Computed values

PBEsol+DMFT gives NbMoPtNi (space group Pmmm) an electronic specific heat coefficient of 8.540 mJ/(mol K²).

PBEsol+DMFT predicts that TiNi2 (space group Fd-3m) has an electronic specific heat coefficient of 11.499 mJ/(mol K²).

PBEsol+DMFT predicts that NbW2C2N (space group Amm2) has an electronic specific heat coefficient of 1.944 mJ/(mol K²).

PBEsol+DMFT predicts that Ru3Ag2NiAl2 (space group P4/mmm) (constrained to the Ru3Ir2NiAl2 lattice) has an electronic specific heat coefficient of 34.968 mJ/(mol K²).